First-principles data

trigonal Ge₂As₂Te₅ (P3̄m1) by DFT-LDA → unit-cell volume 233.2 Å³, number of formula units Z 1, volume per atom 25.92 Å³
rhombohedral LaBiBr₆ (R3) by DFT (PBE) → unit-cell volume (hexagonal axes) 1085 Å³, number of formula units Z 3
orthorhombic V₂O₅ (Cmcm) by r2SCAN+rVV10 → unit-cell volume (28 atoms) 360.4 Å³
Hg2Zn3Te5 (I-4m2) by rev-vdW-DF2 → unit-cell volume 631.4 Å³, number of formula units Z 2
monoclinic HfTe₃ (P2₁/m) by PBE+D3(BJ) → unit-cell volume 221.8 Å³, number of formula units Z 2
alpha-Li₃Sb by r2SCAN meta-GGA → unit-cell volume (8 atoms) 157.9 Å³
tetragonal ordered Sc₀.₅Al₀.₅N (P4̄m2) by revTPSS → unit-cell volume (4 atoms) 50.16 Å³
tetragonal LaPdAl₅ (P4/mmm) by vdW-DF3-opt1 → unit-cell volume 136.4 Å³, number of formula units Z 1
rhombohedral Hg₂IrCu₃ (R3̄m) by r2SCAN+rVV10 → unit-cell volume (hexagonal axes, 18 atoms) 270.2 Å³, volume per atom 15.01 Å³
monoclinic Fe₂VO₅ (Cc) by r2SCAN+U → unit-cell volume 330.9 Å³, number of formula units Z 4
rhombohedral graphite (C) by rev-vdW-DF2 → unit-cell volume (hexagonal axes) 51.79 Å³, number of atoms in the cell 6, volume per atom 8.632 Å³
rhombohedral MoSTe (R3m) by r2SCAN+rVV10 → unit-cell volume (hexagonal axes, Z = 3) 193.0 Å³